Fe3Si (iron silicide) (P4/mmm)
functional: r2SCAN meta-GGA
net magnetic moment: 7.14 μB per formula unit

AgNb6S8 (P-6)
functional: DFT (PBEsol)
net magnetic moment: 0.00 μB per formula unit